| Formula | Space group | Method | Result |
|---|---|---|---|
| P$_{2}$Pd$_{2}$Sr | I4/mmm, no. 139 | r2SCAN meta-GGA | product of resistivity and electron mean free path along the least favourable axis 16.7 ×10⁻¹⁶ Ω m² |
| In$_{2}$Pd$_{4}$Y$_{3}$ | C2/m, no. 12 | r2SCAN meta-GGA | product of resistivity and electron mean free path along the least favourable axis 27.7 ×10⁻¹⁶ Ω m² |
| Ag$_{5}$Mg | C2/m, no. 12 | r2SCAN meta-GGA | product of resistivity and electron mean free path along the least favourable axis 10.2 ×10⁻¹⁶ Ω m² |
| Mg3Au5 | P4/mmm | r2SCAN meta-GGA | product of resistivity and electron mean free path along the least favourable axis 11.3 ×10⁻¹⁶ Ω m² |
| Mg$_{2}$PdZn$_{5}$ | I4/mmm, no. 139 | r2SCAN meta-GGA | product of resistivity and electron mean free path along the least favourable axis 10.5 ×10⁻¹⁶ Ω m² |
| Au$_{8}$Cu$_{2}$Sn | Cmmm, no. 65 | r2SCAN meta-GGA | product of resistivity and electron mean free path along the least favourable axis 15.5 ×10⁻¹⁶ Ω m² |
| NPtTiZr$_{2}$ | P4/mmm, no. 123 | r2SCAN meta-GGA | product of resistivity and electron mean free path along the least favourable axis 15.1 ×10⁻¹⁶ Ω m²; current spin polarization -21 % |
| Al$_{5}$Ir$_{4}$Pt | P4/mmm, no. 123 | r2SCAN meta-GGA | product of resistivity and electron mean free path along the least favourable axis 25.0 ×10⁻¹⁶ Ω m² |
| La$_{2}$MgPd$_{2}$ | P4/mbm, no. 127 | r2SCAN meta-GGA | product of resistivity and electron mean free path along the least favourable axis 21.7 ×10⁻¹⁶ Ω m² |
| CuRhSb$_{6}$ | C2/m, no. 12 | r²SCAN+rVV10 | product of resistivity and electron mean free path along the least favourable axis 31.2 ×10⁻¹⁶ Ω m² |
| Ti6AgSb2 | P-62m | r2SCAN meta-GGA | product of resistivity and electron mean free path along the least favourable axis 56.4 ×10⁻¹⁶ Ω m² |
| Ga$_{4}$La$_{3}$Rh$_{2}$ | C2/m, no. 12 | r2SCAN meta-GGA | product of resistivity and electron mean free path along the least favourable axis 27.2 ×10⁻¹⁶ Ω m² |
| AlB$_{2}$Mn$_{5}$Nb$_{2}$ | P4/mbm, no. 127 | r2SCAN meta-GGA | product of resistivity and electron mean free path along the least favourable axis 41.3 ×10⁻¹⁶ Ω m²; current spin polarization 40 % |
| PrAuSn | P63/mmc | r2SCAN meta-GGA | product of resistivity and electron mean free path along the least favourable axis 86.1 ×10⁻¹⁶ Ω m² |
| Ta2CuP | P21/m | r2SCAN meta-GGA | product of resistivity and electron mean free path along the least favourable axis 35.2 ×10⁻¹⁶ Ω m² |
| FeHfMg$_{2}$Rh$_{4}$ | P4/mmm, no. 123 | r2SCAN meta-GGA | product of resistivity and electron mean free path along the least favourable axis 30.1 ×10⁻¹⁶ Ω m²; current spin polarization 39 % |
| Au$_{2}$InLa$_{3}$ | P4/mmm, no. 123 | r2SCAN meta-GGA | product of resistivity and electron mean free path along the least favourable axis 17.3 ×10⁻¹⁶ Ω m² |
| LaPdSb | P6$_{3}$/mmc, no. 194 | r²SCAN+rVV10 | product of resistivity and electron mean free path along the least favourable axis 400 ×10⁻¹⁶ Ω m² |
| CuSi$_{2}$Zr | P4/nmm, no. 129 | r2SCAN meta-GGA | product of resistivity and electron mean free path along the least favourable axis 23.4 ×10⁻¹⁶ Ω m² |
| BaMg2IrZn | P4/mmm | r2SCAN meta-GGA | product of resistivity and electron mean free path along the least favourable axis 18.6 ×10⁻¹⁶ Ω m² |
| Ag$_{2}$AuIn | I4/mmm, no. 139 | r2SCAN meta-GGA | product of resistivity and electron mean free path along the least favourable axis 12.0 ×10⁻¹⁶ Ω m² |
| Cl$_{9}$Cs$_{3}$Cu$_{2}$Hg | P$\bar{3}$m1, no. 164 | r²SCAN+U+rVV10 | product of resistivity and electron mean free path along the least favourable axis 52.0 ×10⁻¹⁶ Ω m²; current spin polarization 0.0 % |
| Au$_{2}$La$_{2}$Pd$_{15}$ | R$\bar{3}$m, no. 166 | r2SCAN meta-GGA | product of resistivity and electron mean free path along the least favourable axis 16.9 ×10⁻¹⁶ Ω m² |
| CuF$_{12}$Pt$_{2}$ | P$\bar{1}$, no. 2 | r²SCAN+U+rVV10 | product of resistivity and electron mean free path along the least favourable axis 128 ×10⁻¹⁶ Ω m²; current spin polarization -100 % |
| HfTiAs | P4/nmm | r2SCAN meta-GGA | product of resistivity and electron mean free path along the least favourable axis 31.9 ×10⁻¹⁶ Ω m² |
| Y3CSe2 | Fddd | r2SCAN meta-GGA | product of resistivity and electron mean free path along the least favourable axis 39.6 ×10⁻¹⁶ Ω m² |
| NiPt3 | Cmmm | r2SCAN meta-GGA | product of resistivity and electron mean free path along the least favourable axis 7.64 ×10⁻¹⁶ Ω m²; current spin polarization 12 % |
| CuIr$_{2}$Rh | P4mm, no. 99 | r2SCAN meta-GGA | product of resistivity and electron mean free path along the least favourable axis 9.13 ×10⁻¹⁶ Ω m² |
| PtRh$_{5}$Ti$_{6}$ | Immm, no. 71 | r2SCAN meta-GGA | product of resistivity and electron mean free path along the least favourable axis 13.2 ×10⁻¹⁶ Ω m² |
| Li$_{3}$PaPu$_{2}$Se$_{6}$ | C2/m, no. 12 | r2SCAN meta-GGA | product of resistivity and electron mean free path along the least favourable axis 295 ×10⁻¹⁶ Ω m²; current spin polarization 100 % |
| La8AgGa2 | C2/m | r2SCAN meta-GGA | product of resistivity and electron mean free path along the least favourable axis 37.2 ×10⁻¹⁶ Ω m² |
| Mg$_{7}$Pd$_{4}$Sr$_{3}$ | C2/m, no. 12 | r2SCAN meta-GGA | product of resistivity and electron mean free path along the least favourable axis 22.3 ×10⁻¹⁶ Ω m² |